| compound | space group | method | bulk modulus [GPa] |
|---|---|---|---|
| Y<sub>2</sub>Cu<sub>2</sub>In<sub>3</sub> | #12 | r²SCAN | 79 |